First-principles data

Cu$_4$HfY (P4/mmm, #123)
functional: r²SCAN
electrons per atom (filled shells, Y 4d): 2.4
band centre from the Fermi level (filled shells, Y 4d): -2.34 eV
electrons per atom (filled shells, Hf 5d): 3.3
band centre from the Fermi level (filled shells, Hf 5d): -2.78 eV
electrons per atom (filled shells, Cu 3d): 9.7
band centre from the Fermi level (filled shells, Cu 3d): -3.46 eV